First-principles data

crystal	symmetry	theory	result
silica	Cm, No. 8	r2SCAN+rVV10	cell volume V 1319 Å³; number of atoms in the cell 72
Li4SrN2	I41/amd, No. 141	PBEsol	unit cell volume 381.7 Å³; number of atoms in the cell 28; volume per atom 13.63 Å³
K2FBr	R-3m, No. 166	PBEsol	unit-cell volume (hexagonal axes, 12 atoms) 311.5 Å³
LaY3	P-6m2, No. 187	r2SCAN	cell volume (Z = 1) 139.6 Å³
PtCuAl4	P4/mmm, No. 123	PET-MAD-S 1.6 (machine-learned potential)	volume of the unit cell 99.94 Å³; number of atoms in the cell 6
Pt3Pd2	I4/mmm, No. 139	EAM (force field)	cell volume (10 atoms) 148.2 Å³; volume per atom 14.82 Å³
AgRhSe2	P-3m1, No. 164	r2SCAN+rVV10	volume of the conventional unit cell (4 atoms) 76.28 Å³
WIr2	Cmcm, No. 63	r2SCAN	cell volume (12 atoms) 175.3 Å³
aluminum arsenide	-	LDA	cell volume 179.9 Å³; number of formula units Z 4
MnZnGe	P21/m, No. 11	PBE	unit cell volume (Z = 4) 172.1 Å³
zinc molybdate	P21/c, No. 14	HISS	cell volume (Z = 4) 618.7 Å³
Cu4Cd2HfSnS8	Amm2	PBEsol	cell volume (Z = 2) 661.2 Å³; volume per atom 20.66 Å³
Cd2Zn5Te7	R3m	bond-order (force field)	unit cell volume (hexagonal axes) 1224 Å³; number of atoms in the cell 42
half-Heusler HfPdSn	F-43m	AM05	unit cell volume 247.1 Å³; number of formula units Z 4; volume per atom 20.59 Å³
LiCaH3	Pnma, No. 62	r2SCAN	unit cell volume (20 atoms) 206.6 Å³; volume per atom 10.33 Å³
Zn8Ta7O24(NSO3)	P1	r2SCANh	unit-cell volume (Z = 1) 545.2 Å³; volume per atom 12.39 Å³
HfBeB	P-6m2, No. 187	optB86b-vdW	unit cell volume 33.60 Å³; number of formula units Z 1; volume per atom 11.20 Å³
Na3Sc3IrO8	R-3m, No. 166	r2SCAN	conventional cell volume (hexagonal axes) 550.4 Å³; number of formula units Z 3
LuScGe2O7	C2	PBEsol	unit cell volume (22 atoms) 283.2 Å³
Si2GeO6	C222	PBE+D3	unit cell volume (18 atoms) 264.7 Å³; volume per atom 14.71 Å³
Cu2C5NH12Br3	P-1	r2SCAN+rVV10	cell volume (46 atoms) 513.4 Å³
GdLuSc2Al4	Pmmm, No. 47	r2SCAN	cell volume V 166.9 Å³; number of atoms in the cell 8
ThAl2	Fd-3m, No. 227	r2SCAN	unit cell volume (Z = 8) 519.1 Å³
aluminum phosphide	P-6m2, No. 187	LDA	conventional cell volume (Z = 1) 32.30 Å³